Compound & Space group & Method & Result \\
\hline
tetragonal rubidium zinc phosphide (RbZn$_4$P$_3$) & P4/mmm & DFT-HSE06 & unit cell volume 168.8 Å³; number of atoms in the cell 8 \\
trigonal AlB$_2$As$_2$Sb & P3m1 & DFT-PBEsol & unit-cell volume (6 atoms) 108.3 Å³ \\
orthorhombic lead mercury sulfide (Pb$_2$HgS$_3$) & Immm & DFT (LDA) & unit cell volume (Z = 2) 276.0 Å³ \\
monoclinic scandium gallium aluminum oxide (ScGa$_2$AlO$_6$) & C2/c & DFT-r2SCAN & unit cell volume (40 atoms) 432.0 Å³ \\
trigonal magnesium tin fluoride (MgSnF$_6$) & P-31c & DFT-r2SCAN & unit-cell volume (16 atoms) 202.2 Å³ \\
tetragonal gadolinium gold silicide (GdAu$_6$Si$_2$) & P4/mmm & SevenNet-l3i5 (machine-learned potential) & volume of the conventional unit cell (Z = 1) 168.7 Å³ \\
orthorhombic Cd$_2$Zn$_3$Se$_4$Te & Imm2 & PET-MAD-S 1.6 (machine-learned potential) & unit-cell volume 523.6 Å³; number of formula units Z 2 \\
orthorhombic Ba$_2$Pt$_2$SnSbGe$_4$ & Amm2 & DFT-HSE06 & unit cell volume 467.7 Å³; number of atoms in the cell 20 \\